Computed values

Crystal, Space group, Case, Method, γ_surf [J/m2]
triclinic Ca4V2O9(001) surface, P-1, another cut of the same face, r2SCAN+U, 0.62
orthorhombic CoSb2(101) surface, Pnnm, terminated by Sb over Co, r²SCAN, 0.88
K2Cd3Te4, Pm, (110) surface, r2SCAN+rVV10, 0.37
tetragonal BaSrMo2O6(201) surface, P4/mmm, -, r²SCAN, 1.38
cubic SrNbO3(210) surface, -, -, r²SCAN, 1.41
monoclinic Ga2Se3(010) surface, -, terminated by half a layer of Ga2Se2 over GaSe, r²SCAN, 0.46
tetragonal LaNi2Ge2(001) surface, I4/mmm, terminated by half a layer of La over Ge, r²SCAN, 1.34
NbOsSi, Pnma, (111) surface, r²SCAN, 2.48
orthorhombic Ta5W4B2(130) surface, Cmmm, -, r²SCAN, 3.70
tetragonal TiTaSi(101) surface, P4/nmm, 9.6 Å thick film, PET-MAD-S 1.6 (machine-learned potential), 2.82
monoclinic Zr8O2N3(11-1) surface, C2/m, -, r²SCAN, 1.53
tetragonal YbPb(110) surface, P4/mmm, 10.0 Å thick film, r²SCAN, 0.63
hexagonal Ge2Sb2Te5(10-10) surface, P-3m1, terminated by half a layer of Ge2Te over SbTe2, r2SCAN+rVV10, 0.50
Ti4NiPd, P4/mmm, "(100) surface, ending in half a plane of Ti2Pd over Ti2Ni", r²SCAN, 2.34
monoclinic GeSiH3(201) surface, C2/m, -, r2SCAN+rVV10, 0.12
monoclinic Hg3Te2I2(101) surface, C2, -, r2SCAN+rVV10, 0.19